Computed values

## Ba3B2C4N4 in C2/m, No. 12
r²SCAN+rVV10 results
cell volume V: 485.4 Å³
number of formula units Z: 2

## CSO3ClF3 in P2_1/c, No. 14
r²SCAN+rVV10 results
cell volume V: 520.2 Å³
number of atoms in the cell: 36
volume per atom: 14.45 Å³

## KBa2SbO in Cmcm, No. 63
r²SCAN+rVV10 results
unit cell volume (Z = 4): 613.8 Å³

## Ca4BiTe2Cl in I4/mmm
r2SCAN results
unit-cell volume: 506.1 Å³
number of formula units Z: 2
volume per atom: 31.63 Å³

## Ir3Ge7 in Im-3m, No. 229
r2SCAN results
unit cell volume (40 atoms): 659.6 Å³

## Sr2CoAuN in P4/mmm, No. 123
r²SCAN-L results
cell volume: 103.8 Å³
number of atoms in the cell: 5

## V6WO12 in R-3
r2SCAN results
unit-cell volume (hexagonal axes, 57 atoms): 573.7 Å³

## Ti2MoNi in Cmmm, No. 65
MACE-MPA-0 (machine-learned potential) results
volume of the unit cell: 118.7 Å³
number of atoms in the cell: 8
volume per atom: 14.84 Å³